Simulation summary

formula	symmetry	method	result
BaThAs2	Fd-3m, no. 227	r2SCAN+rVV10	volume of the conventional unit cell 2022 Å³; number of atoms in the cell 64
palladium ditelluride	P-3m1, no. 164	SevenNet-l3i5 (machine-learned potential)	unit-cell volume 75.88 Å³; number of atoms in the cell 3; volume per atom 25.29 Å³